{"compound": "Sn2GeSi", "space_group": "P-1", "method": "r2SCAN", "conventional cell volume (80 atoms) [Å³]": 2269, "volume per atom [Å³]": 28.36}
{"compound": "lead zirconium tantalum oxide (Pb2ZrTaO6)", "space_group": "Fm-3m", "method": "r2SCAN", "conventional cell volume (Z = 4) [Å³]": 555.2}
{"compound": "vanadium molybdenum nitride (VMoN2)", "space_group": "P-6m2", "method": "PBE", "conventional cell volume [Å³]": 37.75, "number of formula units Z": 1, "volume per atom [Å³]": 9.438}
{"compound": "RuGe2", "space_group": "Cmce", "method": "r2SCAN", "conventional cell volume [Å³]": 387.9, "number of atoms in the cell": 24}
{"compound": "rutile GeO2", "method": "r2SCAN+D3(BJ)", "conventional cell volume [Å³]": 56.14, "number of formula units Z": 2}
{"compound": "francium scandium oxide (FrScO2)", "space_group": "P63/mmc", "method": "r2SCAN", "conventional cell volume (Z = 2) [Å³]": 135.9}
{"compound": "Sc4As3Te", "space_group": "Cmmm", "method": "r2SCAN+SOC", "conventional cell volume (16 atoms) [Å³]": 346.6}
{"compound": "aluminum arsenide (AlAs)", "method": "HSEsol", "conventional cell volume (Z = 4) [Å³]": 180.6, "volume per atom [Å³]": 22.57}